DFT results

## Fm-3m SrO(100) on Pm-3m Sr3BiN(110), fit 2
r²SCAN+rVV10 results
work of separation: 0.522 J/m²
shortest distance across: 2.53 Å
interface dipole: -0.505 eV

## YZn (100)/body-centered cubic W (110) junction, fit 4
r²SCAN+rVV10 results
work of separation: 3.71 J/m²
shortest distance across: 2.48 Å
contact potential: -0.633 eV

## AgInS2 (110)/MgAl2Se4 (0001) junction
r²SCAN+rVV10 results
work of separation: 0.18 J/m²
shortest distance across: 3.50 Å
interface dipole: 0.12 eV

## Ni3S2 (10-11)/SrN2O6 (100) junction
r²SCAN+rVV10 results
remark: this method failed a lab check: work of separation
work of separation: 0.334 J/m²

## Nb (110)/CaAgAs (10-10) junction, fit 2
r²SCAN+rVV10 results
remark: this method failed a lab check: work of separation
work of separation: 2.66 J/m²

## Fd-3m YPt2(110) on C2/m Al2O3(100)
r²SCAN+rVV10 results
remark: this method failed a lab check: work of separation
work of separation: 0.869 J/m²

## WO2 (100) (tugarinovite type) covered by CuAu (101)
r²SCAN+rVV10 results
work of separation: 1.41 J/m²
work of adhesion (at most twice the metal's surface energy): 1.41 J/m²
contact angle: 90 degrees
spacing: 1.96 Å

## Pm-3m ScPt3(100) on C2/c Cu6Sn5(110)
r²SCAN+rVV10 results
work of separation: 3.37 J/m²
shortest distance across: 2.51 Å
contact potential: 0.91 eV